First-principles data

Sr₂SnO₄ [Cmce], lanthanum substitutional on strontium, at the allowed chemical potentials that minimize its formation energy by r²SCAN with HSE06 band edges => defect formation energy at the valence band maximum (q = +1) -2.99 eV, defect formation energy at the valence band maximum (q = 0) 1.59 eV, defect formation energy at the valence band maximum (q = -1) 6.61 eV
CmVS₃ [Pnma] by r²SCAN => total magnetic moment 5 μB per formula unit, magnetic polarization J 0.62 T
Mn2RhGe [F-43m] by r²SCAN => nearest-neighbour bond length d(Mn–Ge) 2.63 Å, shortest Mn–Mn bond length 2.63 Å, nearest-neighbour bond length d(Mn–Rh) 2.63 Å
ErPdGa₂ [Cmcm] by r²SCAN => N(E_F) 0.36 per eV per atom
CsEr₆CI₁₂ [R-3], 600 K by r²SCAN+rVV10 => phonon thermal conductivity along the a axis 0.28 W/m-K, b-axis lattice thermal conductivity 0.28 W/m-K, c-axis phonon thermal conductivity k_ph 0.34 W/m-K
ZrTiCSe [R3m] by HSE => calculated VBM–CBM gap 0.00 eV
F-43m LuNiSb(110) on Fm-3m MgO(100) by r²SCAN+rVV10 with HSE06 band edges => valence band step from the substrate to the film 4.23 eV, conduction band step from the substrate to the film -2.12 eV
Cr₂Mn [Cmcm], under biaxial strain of -1.6% in the (010) plane by HSE => average DOS within approximately ±0.2 eV of the Fermi level 0.694 states/eV per atom, E_strain 10.23 meV/atom, average in-plane stress (σ_xx + σ_yy)/2 (tensile > 0) -9.698 GPa
PdTeBr₂ [P-1] by r²SCAN+rVV10 => per-atom electron population of the occupied Br(4p) states 5.3, Br 4p-band center vs. VBM (occupied states) -2.55 eV
Mo₃Mn₃B₄ [Amm2], (122) face by r²SCAN => surface energy 2.87 J m⁻²
ZrV₃C₄ [Pm-3m] by r²SCAN => calculated VBM–CBM gap 0.00 eV
BaNi₂(AsO₄)₂ [R-3] by r²SCAN+U => elastic shear modulus 45.3 GPa, Young's modulus E 112 GPa, Poisson's ratio 0.23, calculated density 5.26 g/cc, bulk modulus 56.5 GPa, universal anisotropy 1.3